r²SCAN+U predicts that F6MoNaZn (space group P-31c, no. 163) has an electron mass (in the ab plane) of 0.61 m_e and an electron mass (along c) of 0.70 m_e. r²SCAN predicts that Fe4ZnC (space group C2/c) has a plasma frequency of 3.11 eV, a rms Fermi velocity of 2.57 ×10⁵ m/s, a resistivity times mean free path of 15.9 ×10⁻¹⁶ Ω m², a lowest plasma frequency of 3.08 eV, a highest plasma frequency of 3.18 eV and a resistivity times mean free path along best axis of 14.8 ×10⁻¹⁶ Ω m². r²SCAN + SOC predicts that CaCuLaSSe2 (space group Cmcm, no. 63) has a valence split off energy of 0.072 eV, a valence spin splitting of 0.00 meV, a valence spin splitting coefficient α of 0.00 eV Å, a conduction spin splitting of 0.00 meV and a conduction spin splitting coefficient α of 0.00 eV Å. r²SCAN gives La2IrAu (space group R-3m) a unscreened plasma energy of free electrons of 3.44 eV, a least unscreened plasma energy over polarisations of 3.30 eV, a lowest plasmon of 11.16 eV, a plasmonic quality −ε1/ε2 at 633 nm of 0.48, a sunlight absorbed by an opaque piece of 46 % and a daylight through a 10 nm film of 38 %.